Computed values

According to PBEsol, GeSi5C6 in P-4m2 has a unit-cell volume (12 atoms) of 127.0 Å³.

At the SevenNet-0 (machine-learned potential) level, rhombohedral FeInRh2 in R-3m, no. 166 (remark: not the ground state) shows a unit-cell volume (hexagonal axes) of 184.1 Å³, a number of formula units Z of 3 and a volume per atom of 15.34 Å³.

According to r2SCAN+D4, triclinic C4H4N2O3 in P-1, no. 2 has a unit-cell volume of 228.9 Å³, a number of formula units Z of 2 and a volume per atom of 8.805 Å³.

According to PET-OMat-S (machine-learned potential), rhombohedral ordered Hg0.2Cd0.8S in R3m, no. 160 has a unit-cell volume (hexagonal axes) of 789.6 Å³, a number of atoms in the cell of 30 and a volume per atom of 26.32 Å³.

According to r2SCAN+rVV10, monoclinic Cl6Na2W in P21/c, no. 14 has a unit-cell volume (Z = 2) of 419.2 Å³.

At the PET-MAD-S 1.6+D3(BJ) (machine-learned potential) level, tetragonal CaF2 in P42/mnm, no. 136 shows a unit-cell volume (Z = 2) of 94.62 Å³.

At the EAM (force field) level, Pt shows a unit-cell volume of 62.84 Å³ and a number of atoms in the cell of 4.

At the MACE-MPA-0 (machine-learned potential) level, orthorhombic CNb in Amm2, no. 38 shows a unit-cell volume (4 atoms) of 47.03 Å³.

At the r2SCAN+U+rVV10 level, monoclinic Br6InRb2Ti in P21/c, no. 14 shows a unit-cell volume of 681.0 Å³ and a number of atoms in the cell of 20.

At the r2SCAN-L level, cubic LiS2 in Pa-3, no. 205 shows a unit-cell volume (12 atoms) of 218.0 Å³.

At the r2SCAN+rVV10 level, LaSc26Bi13 in P4mm shows a unit-cell volume (Z = 1) of 988.0 Å³.

According to PBEsol, tetragonal NbPt3Ta in P4mm, no. 99 has a unit-cell volume (Z = 2) of 161.4 Å³.

At the r²SCAN level, trigonal Au2C7Ta8 in P-3m1, no. 164 shows a unit-cell volume of 210.8 Å³ and a number of atoms in the cell of 17.

At the r²SCAN level, triclinic Ni4O16VW3 in P1, no. 1 shows a unit-cell volume (Z = 1) of 246.0 Å³.

According to Stillinger-Weber (force field), Cd2ZnS3 in P3m1 has a unit-cell volume of 137.9 Å³, a number of atoms in the cell of 6 and a volume per atom of 22.99 Å³.

At the PBEsol level, tetragonal BePbSe3Sn in I4mm, no. 107 shows a unit-cell volume (Z = 2) of 289.0 Å³.

According to PBEsol, tetragonal Nb3Pd4Ta in I4/mmm, no. 139 has a unit-cell volume of 252.1 Å³ and a number of formula units Z of 2.

According to r2SCAN+U, tetragonal Ca12Fe8O48Si3SnZr8 in I-4, no. 82 has a unit-cell volume of 2040 Å³ and a number of atoms in the cell of 160.

According to PBEsol, monoclinic Be2CdSe2Te2Zn in Cm, no. 8 has a unit-cell volume of 373.3 Å³ and a number of atoms in the cell of 16.

According to PBE, cubic Al4MgS8Zn in F-43m, no. 216 has a unit-cell volume of 1052 Å³ and a number of formula units Z of 4.

According to r2SCAN+rVV10, tetragonal MgSe2Zn in P-4m2, no. 115 has a unit-cell volume of 96.80 Å³ and a number of formula units Z of 1.

According to MACE-MPA-0 (machine-learned potential), tetragonal AgCu3 in I4/mmm, no. 139 has a unit-cell volume (Z = 2) of 108.7 Å³ and a volume per atom of 13.59 Å³.

According to r²SCAN, tetragonal AlCuMg2Se4 in I-42m, no. 121 has a unit-cell volume (Z = 2) of 381.0 Å³ and a volume per atom of 23.81 Å³.

According to PBE, tetragonal CdPbSe2 in I4/mcm, no. 140 has a unit-cell volume (Z = 4) of 414.8 Å³.

At the rev-vdW-DF2 level, monoclinic As2CaMg4P2Sr in Cm, no. 8 shows a unit-cell volume of 463.3 Å³, a number of atoms in the cell of 20 and a volume per atom of 23.17 Å³.

At the r²SCAN level, triclinic Na2NiO4Sc in P-1, no. 2 shows a unit-cell volume of 85.84 Å³, a number of atoms in the cell of 8 and a volume per atom of 10.73 Å³.

At the PET-OMAD-S (machine-learned potential) level, cubic BaS4Sr3 in Pm-3m, no. 221 shows a unit-cell volume of 224.9 Å³ and a number of formula units Z of 1.

According to PBEsol, trigonal Co3Cu3Mo4 in P3m1, no. 156 has a unit-cell volume of 129.5 Å³, a number of formula units Z of 1 and a volume per atom of 12.95 Å³.

According to r2SCAN+D3, rhombohedral Sb in R-3m has a unit-cell volume (hexagonal axes) of 183.0 Å³ and a number of atoms in the cell of 6.

At the MACE-MPA-0 (machine-learned potential) level, rhombohedral CsRhS2 in R3m, no. 160 shows a unit-cell volume (hexagonal axes, Z = 3) of 283.5 Å³ and a volume per atom of 23.63 Å³.

According to vdW-DF2, tetragonal AlBNa2O4 in I-4, no. 82 has a unit-cell volume of 174.9 Å³, a number of atoms in the cell of 16 and a volume per atom of 10.93 Å³.

At the r2SCAN+rVV10 level, monoclinic BCs2NaP2 in C2/m, no. 12 shows a unit-cell volume (24 atoms) of 749.0 Å³.